crystal; symmetry; case; theory; remark; result; experimental value
orthorhombic BaAu₂SnS₄; I222; -; r2SCAN+rVV10; -; "energy above hull 24 meV/atom; cohesive energy 4.07 eV/atom; density 6.23 g/cm³; formation energy with spin-orbit coupling -0.856 eV/atom"; BaAu2SnS4 (orthorhombic, C2221): density 6.34 g/cm³ (calculated from lattice parameters)
Cs2HgCdF6; Fm-3m; gap: HSE06, wavelength: 589, thickness: 500; r2SCAN with independent particles and HSE06's gap, at 589 nm; -; "refractive index at 589 nm, if that lies below the direct gap 1.63; birefringence at 589 nm, if that lies below the direct gap 0.000"; -
tetragonal Zr₂RuCu; P4/mmm; -; r²SCAN; -; "plasma frequency 5.04 eV; rms Fermi velocity 4.80 ×10⁵ m/s; resistivity times mean free path 9.91 ×10⁻¹⁶ Ω m²; lowest plasma frequency 4.82 eV; highest plasma frequency 5.45 eV; resistivity times mean free path along best axis 8.72 ×10⁻¹⁶ Ω m²"; -
trigonal ordered HgSe₀.₂S₀.₈; P3m1; -; r2SCAN with spin–orbit coupling; The undoped crystal's own electrons and holes change the coefficient by 10 μV/K or more up to 10¹⁹ per cm³ at 300 K, up to 10²⁰ at 600 K and up to 10²⁰ at 900 K, and the second set's often at heavier doping and lower temperature too. Those values, of which some even have their sign reversed, hang on the gap, and on giving electrons and holes the same relaxation time. r2SCAN can close a real gap; "undoped Seebeck coefficient with scattering by density of states (300 K) -139 μV/K; undoped Seebeck coefficient with scattering by density of states (600 K) -113 μV/K; undoped Seebeck coefficient with scattering by density of states (900 K) -94 μV/K"; -
orthorhombic ordered Hf₀.₅Ti₀.₅NiSi; Amm2; -; optB86b-vdW; doubtful: it includes the strain energy of another functional's geometry; energy of formation -0.3 eV per atom; -
trigonal Ta₂MoSi₂C₅; P3m1; B atom occupying a Si lattice site (BSi) (site 1 of 2), 1 out of 8; r²SCAN; -; "lattice constant a 3.204 Å; lattice constant c 13.69 Å; mean distance from the doped site to its 4 nearest neighbours 1.815 Å; change in volume per atom -1.387 %"; -
cubic Ti₂MnRu; Fm3̄m; -; GGA-PBEsol; without LO-TO splitting; top optical phonon 292 cm⁻¹; -
Fe2NiGe2; Pmma; -; r²SCAN; -; "mean Bader basin volume (Fe) 10.9 Å³; mean Bader basin volume (Ni) 12.2 Å³; mean Bader basin volume (Ge) 15.9 Å³"; -
tetragonal Tl₄CdV₅O₁₅Cl; P4; -; r²SCAN; -; electron mass (in the ab plane) 6.8 m_e; -
orthorhombic LaCrO₃(121) surface; Pnma; terminated by 4 O over O; r2SCAN+U; -; "filled surface states above valence top 0.22 eV; empty surface states below conduction bottom 0.51 eV; tensile surface stress averaged over directions 1.1 N/m"; -
Am2ReO5; I4/m; -; r²SCAN; -; volume 14 Å³ per atom; -
AgPb(SeO3)2; C2/c; -; r²SCAN; -; "field gradient Vzz (Ag) 0.84 ×10²¹ V/m²; field gradient's asymmetry (Ag) 0.91; field gradient Vzz (Pb) -2.10 ×10²¹ V/m²; field gradient's asymmetry (Pb) 0.70; field gradient Vzz (Se) -34.4 ×10²¹ V/m²; field gradient's asymmetry (Se) 0.15"; -